DFT results

Q: What does r²SCAN+rVV10 with HSE06 band edges give for a monoclinic Bi2O3(010)/hexagonal AlN(11-20) junction?
A: The valence offset (film less substrate) is 0.401 eV and the conduction offset (film less substrate) is -2.18 eV.

Q: What does r²SCAN+rVV10 give for AgAuGa2Se4 (I-4, no. 82) (remark: doubtful: the gap is so narrow that the bands may be inverted)?
A: The hole mass (harmonic mean over directions) is 0.096 m_e.

Q: What does HSE06 with spin–orbit coupling give for electron transport in Ba2AlTe4 (P2_1/m, no. 11)?
A: The Seebeck coefficient at 300 K (doping 1e+18 per cm³) is 19 μV/K, the Seebeck coefficient at 300 K (doping 1e+19 per cm³) is 20 μV/K, the Seebeck coefficient at 300 K (doping 1e+20 per cm³) is -18 μV/K and the Seebeck coefficient at 300 K (doping 1e+21 per cm³) is 6 μV/K.

Q: What does r2SCAN meta-GGA give for LaScAgAl (F-43m, no. 216)?
A: The states at the Fermi level is 0.81 per eV per atom.

Q: What does r2SCAN meta-GGA give for Ti3Ge (Pmmn, no. 59)?
A: The mean interband ε2 from 800 to 2500 nm is 40.

Q: What does r²SCAN+rVV10 with HSE06 band edges give for a cubic GaAs(110)/tetragonal Ga2AsP(112) [zincblende (110)] junction, coincidence cell 2 (remark: not checked against measurements)?
A: The valence offset (film less substrate) is 0.23 eV and the conduction offset (film less substrate) is -0.23 eV.

Task: estimate the r2SCAN meta-GGA result for La6NiAg (I4/mmm, no. 139).
Answer: nearest neighbours (La–Ag) 3.20 Å, nearest neighbours (La–Ni) 3.20 Å and nearest neighbours (La–La) 3.55 Å

Task: estimate the r2SCAN meta-GGA result for Ca2Ni4RhGe3 (P-4m2, no. 115).
Answer: electrons per atom (filled shells, Ni 3d) 8.9, band centre from the Fermi level (filled shells, Ni 3d) -2.10 eV, electrons per atom (filled shells, Rh 4d) 8.5, band centre from the Fermi level (filled shells, Rh 4d) -2.64 eV, electrons per atom (filled shells, Ge 4s) 1.6 and band centre from the Fermi level (filled shells, Ge 4s) -9.21 eV